First-principles data

a learned potential (on structures that it relaxed and DFT didn't) gives NaSi in C2/c (ion: Na, by: vacancy, directions: 1) a ML-potential V_Na hopping barrier E_mig for the easiest percolating pathway of 0.25 eV.